{"formula": "ScHfNi2", "sg": "Amm2", "xc": "r2SCAN", "optical absorption per unit volume of a small spherical particle in water between 400 and 700 nm [μm²/μm³]": 16, "optical absorption per unit volume of a small spherical particle in water between 700 and 1350 nm [μm²/μm³]": 5.6}